First-principles data

DFT (PBEsol) run on alpha-WB (space group I41/amd) finished: net moment per formula unit = 0.00 μB
r2SCAN+rVV10 run on Ge1 Te1 (space group Pnma) finished: magnetic moment = 0.00 μB/formula unit
r2SCAN+U run on Co2 La1 O5 Ra1 (space group C2/m) finished: net magnetic moment = 1.00 μB/formula unit
DFT (PBEsol) run on Mn1 Nb1 O6 Sr2 (space group Fm-3m) (remark: another spin order may be lower) finished: net magnetic moment = 2.00 μB/formula unit
hybrid DFT (HSE06) run on Cs1 Na1 O3 Ti1 (space group Cmcm) finished: magnetic moment per formula unit = 0.00 μB
DFT (PBEsol) run on Mg2 N3 Ta1 (space group P21/c) finished: net moment = 0.00 μB/formula unit
r2SCAN+rVV10 run on B3O3F3 (space group R-3c) finished: total magnetic moment = 0.00 μB/formula unit
DFT (r2SCAN) run on As1 Cr1 Nb5 Te7 (space group Pm) (remark: the magnetic order is undecided) finished: total magnetic moment = 0.00 μB per formula unit